Computed values

r²SCAN gives LaSc2MgPd4 (R-3m) a plasma frequency of 3.21 eV, a rms Fermi velocity of 3.32 ×10⁵ m/s, a resistivity times mean free path of 18.1 ×10⁻¹⁶ Ω m², a lowest plasma frequency of 2.51 eV, a highest plasma frequency of 3.51 eV and a resistivity times mean free path along best axis of 15.5 ×10⁻¹⁶ Ω m².
r2SCAN+U shifted to the HSE06 gap gives MnO(SO4) (P-1) a calculated onset above band gap of 0.02 eV, an onset of direct absorption at 10 per μm of 0.89 eV, a direct absorption at 589 nm of 2.5 per μm and an efficiency of an ideal solar cell 0.5 μm thick by direct absorption of 27.8 %.
r2SCAN+rVV10 predicts that Ag(NO3)2 (P21/c) has a bulk over shear modulus of 2.70, a longitudinal sound speed of 3.53 km/s, a transverse sound speed of 1.76 km/s, a mean sound speed of 1.97 km/s, a Debye temperature of 256 K and a minimum lattice thermal conductivity of 0.74 W/(m K).
r2SCAN+rVV10 gives Y3P2Te (P63/mmc) an electrons per atom (filled shells, Y 4d) of 2.0, an electrons per atom (filled shells, P 3p) of 4.0, a band centre from the Fermi level (filled shells, P 3p) of -3.12 eV, an electrons per atom (filled shells, Te 5s) of 1.6, a band centre from the Fermi level (filled shells, Te 5s) of -12.18 eV and an electrons per atom (filled shells, Te 5p) of 4.6.